First-principles data

r2SCAN gives rhombohedral GaZnAsS (R3m, no. 160) a unit cell volume (hexagonal axes) of 255.2 Å³ and a number of formula units Z of 3. r2SCAN predicts that tetragonal Co₄Fe (I4/m, no. 87) has a unit-cell volume (Z = 2) of 110.1 Å³. HSE06+D3 gives AuSb4Te7 (P-3m1) a cell volume of 345.7 Å³ and a number of atoms in the cell of 12. PBEsol predicts that BaAlP2O8 (P-3m1) has a cell volume (Z = 1) of 161.2 Å³ and a volume per atom of 13.43 Å³. PET-OMat-S (machine-learned potential) predicts that rhombohedral TaRb₃SeTe₃ (R3m, no. 160) has a unit cell volume (hexagonal axes, Z = 3) of 1052 Å³. MACE-MPA-0 (machine-learned potential) predicts that orthorhombic PtTaHf₂Si₄ (Pmm2, no. 25) (remark: doubtful: it relaxed to a cell whose proportions differ from the given one's by over 8%) has a unit cell volume (8 atoms) of 132.5 Å³. r2SCAN predicts that orthorhombic Al₃Co₂La₃ (Cmcm, no. 63) has a unit cell volume of 704.6 Å³ and a number of formula units Z of 4. r2SCAN predicts that orthorhombic SnY₃S₆ (Cmc2₁, no. 36) has a cell volume V (40 atoms) of 944.0 Å³ and a volume per atom of 23.60 Å³.